First-principles data

compound	symmetry	case	method	remark	result	experiment
hexagonal SrRh₆B₄	No. 191	-	r2SCAN meta-GGA	-	interband ε2 (0.5 eV) 17; interband ε2 (0.75 eV) 16; interband ε2 (1 eV) 16; interband ε2 (1.25 eV) 23; interband ε2 (1.5 eV) 27; interband ε2 (2 eV) 15	-
tetragonal CuMgZnF₆	No. 102	-	r2SCAN meta-GGA	without LO-TO splitting	top optical phonon 534 cm⁻¹	-
tetragonal MnZn₂Ga	No. 139	-	r2SCAN meta-GGA	-	electrons per atom (filled shells, Mn 3d) 5.8; band centre from the Fermi level (filled shells, Mn 3d) -2.78 eV; electrons per atom (filled shells, Zn 3d) 10; band centre from the Fermi level (filled shells, Zn 3d) -7.66 eV; electrons per atom (filled shells, Ga 4s) 1.5; band centre from the Fermi level (filled shells, Ga 4s) -6.87 eV	-
VWB4	Pmma	-	MACE-MPA-0 (machine-learned potential)	-	volume 8.3 Å³ per atom	-
cubic Ba₂ZrIrO₆	No. 225	-	r2SCAN meta-GGA	-	calculated band gap with spin-orbit coupling 0.00 eV	-
tetragonal Nb₂VRu₃	No. 123	-	r2SCAN meta-GGA	-	absorption of a small sphere in water (400 to 700 nm) 7.3 μm²/μm³; absorption of a small sphere in water (700 to 1350 nm) 3.8 μm²/μm³	-
InGaP₂(112) [P4̄m2] [zincblende (110)] on Bi₂GeO₅(110) [Cmc2₁]	-	-	r2SCAN+rVV10 with HSE06 band edges	-	valence offset (film less substrate) 2.19 eV	-
cubic triiron silicide	No. 225	-	r2SCAN meta-GGA	-	bulk modulus 175 GPa	-
(0001)-oriented rhombohedral Ac₆NpO₁₂ surface	No. 148	-	the study of a molecule's splitting in DFT (r2SCAN, on a path from the gas that only a learned potential relaxed)	on (0001)	barrier to splitting gaseous H2O in the try's functional 0.00 eV	-
monoclinic YSbS₃	No. 11	Sb-on-Y antisite defect, in the growth regime where the defect forms most readily	r2SCAN+rVV10 with HSE06 band edges	further charges may be stable	formation energy with Fermi level in mid gap 0.16 eV	-
monoclinic cesium tetrachloromanganate(II)	No. 11	-	r2SCAN+U+rVV10	-	largest spin moment within a sphere 4.29 μB	Cs2MnCl4 (α (low-temperature, K2NiF4 type), I4/mmm): ordered moment = 4.9 μB (for Mn, 4.2 K, neutron diffraction)
KAgTe	P-62m	-	BEEF-vdW	-	energy of formation -0.60 eV per atom	-
Hf₀.₈₈₉Sn₀.₁₁₁Se₂	No. 164	random solid solution	r2SCAN+rVV10	-	mixing energy 16.6 meV/atom; interaction parameter 0.505 eV per shared site; density 7.17 g/cm³; volume above Vegard's law 0.5 %	-
hexagonal RbMo₃Se₃	No. 176	mobile holes (h⁺)	HSE06 + spin-orbit coupling	-	Seebeck coefficient at 300 K (doping 1e+18 per cm³) 0 μV/K; Seebeck coefficient at 300 K (doping 1e+19 per cm³) 4 μV/K	-
tetragonal ordered Cs₀.₅K₀.₅HI₂	No. 97	1 GPa	DD-RSH-CAM	-	calculated smallest direct gap 6.005 eV	-
hexagonal barium disilicide	No. 191	substitutional Rb impurity at the Ba site, 1 of 12 replaced	DFT (PBEsol)	-	substitution energy 1.79 eV	-
orthorhombic GaAlS₃	No. 36	atomically thin sheet, number of layers: 2	r2SCAN meta-GGA	-	mean electron mass 0.34 electron masses	-
tetragonal Ir₃Co₂	No. 139	-	PET-OMat-S (machine-learned potential)	-	volume 13.1 Å³ per atom	-
C15H15F2NO3	P-1	-	r2SCAN+rVV10	-	energy above hull 243 meV/atom; cohesive energy 4.93 eV/atom; density 1.51 g/cm³	-
monoclinic Rb₈ZrMo₆O₂₄	No. 12	-	r2SCAN meta-GGA	-	shear modulus 11.2 GPa; Young's modulus 29.6 GPa; Poisson ratio 0.33; density 4.03 g/cm³; hydrostatic bulk modulus 28.0 GPa; universal anisotropy index 1.4	-
trigonal Rb₃Ag₂SnCl₉	No. 164	-	r2SCAN+rVV10	-	plasma frequency 0.46 eV; rms Fermi velocity 2.13 ×10⁵ m/s; resistivity times mean free path 587 ×10⁻¹⁶ Ω m²; lowest plasma frequency 0.40 eV; highest plasma frequency 0.49 eV; resistivity times mean free path along best axis 535 ×10⁻¹⁶ Ω m²	-
trigonal InAl₂P₃	No. 156	1 GPa	GFN1-xTB (tight binding)	-	volume 22.8 Å³ per atom	-
hexagonal Y₃RhIn₂Al₃	No. 189	-	r2SCAN meta-GGA	-	colour CIELAB (L*) 76; colour CIELAB (a*) 3; colour CIELAB (b*) 5; colour CIELAB (C*) 6	-
orthorhombic ordered Mg₀.₂₅Hg₀.₇₅Se₀.₇₅Te₀.₂₅	No. 38	-	DFT (PBEsol)	-	volume 29.7 Å³ per atom	-